PBEsol+DMFT run on RuGe (space group Pnma, orthorhombic) finished: electronic heat capacity coefficient γ = 4.500 mJ/(mol K²)
PBEsol+DMFT run on Ni3CoGe2 (space group P4mm, tetragonal), on the lattice of PtNi3Ge2 finished: electronic heat capacity coefficient γ = 16.302 mJ/(mol K²)
PBEsol+DMFT run on WNi2 (space group Immm) finished: electronic heat capacity coefficient γ = 4.869 mJ/(mol K²)
PBEsol+DMFT run on CoFe2LuC (space group P4/mmm, tetragonal) finished: electronic heat capacity coefficient γ = 43.370 mJ/(mol K²)